Computed values

TiSi(111)/Si(001) interface with Al substituted for Si, incorporated dose: 0.56x10^14 at/cm2 by DFT-r2SCAN (remark: an idealized interface; this method failed its lab check) → change in electron barrier height upon doping 0.02 eV
interfacial Zr_Ti in the C49-TiSi2(010)/Si(001) contact, incorporated dose: 0.84x10^14 at/cm2 by DFT-r2SCAN (remark: an idealized interface; this method failed its lab check) → change in electron barrier height upon doping 0.01 eV
H as an interstitial at the interface of CoSi2(001) on Si(001), sevenfold, 0.84×10¹⁴ per cm² by DFT-r2SCAN (remark: an idealized interface; this method failed its lab check) → change in electron barrier height upon doping 0.01 eV